Computed values

[r2SCAN+D3(BJ)] WSTe, two-dimensional (2D) nanosheet, 2L, θ = 180°, S atop W: binding energy of the two layers = 0.456 J/m²
[r2SCAN+D3(BJ)] TaNbCSe₂, two-dimensional (2D) nanosheet, parallel-stacked bilayer, Se on top of Nb: binding energy of the two layers = 0.507 J/m²